{"formula": "Sr2AuGa2", "sg": "C2/m", "xc": "r2SCAN", "states at Fermi level with spin-orbit coupling [per eV per atom]": 0.55}